According to r2SCANh, LiPbCu₁₅Zn₇Sn₈S₃₂ (P1, No. 1) has a cell volume V (Z = 1) of 1299 Å³ and a volume per atom of 20.29 Å³. At the AM05 level, MgY2Cd (P4mm) shows a unit cell volume of 104.6 Å³, a number of atoms in the cell of 4 and a volume per atom of 26.16 Å³. According to MACE-MPA-0 (machine-learned potential), In₄NPAs₂ (P4̄m2, No. 115) has a unit cell volume (Z = 1) of 198.9 Å³. At the r2SCAN+rVV10 level, ZrNbSe₄ (P2/m, No. 10) shows a volume of the conventional unit cell of 141.7 Å³ and a number of formula units Z of 1.